Computed values

Task: estimate the r2SCAN+rVV10 result for tetragonal CaYPt₂ [P4/mmm].
Answer: DOS near EF (about ±0.2 eV) 0.402 states/eV per atom and mean Fermi velocity ⟨vF⟩ 7.455 10⁵ m/s

Task: estimate the DFT (LDA) result for rhombohedral PdCuSn₆ [R3̄].
Answer: DOS near EF (about ±0.2 eV) 0.425 states/eV per atom

Task: estimate the AM05 result for YHg2Ga2 [I4/mmm].
Answer: DOS near EF (about ±0.2 eV) 0.238 states/eV per atom

Task: estimate the DFT (r2SCAN) result for CaPdPtGa2 [I-4m2] (on the lattice of CaPdCuGa2).
Answer: DOS near EF (about ±0.2 eV) 0.467 states/eV per atom, ħω_p (directional average) 5.441 eV, intraband plasma frequency ωp (E ∥ ab) 5.513 eV, Drude plasma frequency for light polarized along c 5.294 eV, direction-averaged ρλ 11.65 10⁻¹⁶ Ω m² and in-plane ρ0 × λ (⊥ c) 10.73 10⁻¹⁶ Ω m²

Task: estimate the r2SCAN+D3(BJ) result for trigonal Si₄GeSn₃ [P3m1] (+1.6% equibiaxial strain in (0001), other strain components zero).
Answer: DOS near EF (about ±0.2 eV) 0.024 states/eV per atom, total energy per atom referenced to zero strain 6.547 meV atom⁻¹ and average in-plane stress (σxx + σyy)/2 (tensile > 0) 2.480 GPa

Task: estimate the revTPSS result for cubic CsRbLaRuO₆ [F4̄3m].
Answer: DOS near EF (about ±0.2 eV) 0.556 states/eV per atom

Task: estimate the DFT (r2SCAN) result for orthorhombic YZrCu₂ [Amm2] (constrained to the YZrPd₂ lattice).
Answer: DOS near EF (about ±0.2 eV) 0.935 states/eV per atom, mean Fermi velocity ⟨vF⟩ 2.236 10⁵ m/s, ħω_p (directional average) 2.692 eV and direction-averaged ρλ 19.31 10⁻¹⁶ Ω m²

Task: estimate the hybrid DFT (HSE06) result for A15-type V₃Ge.
Answer: DOS near EF (about ±0.2 eV) 0.886 states/eV per atom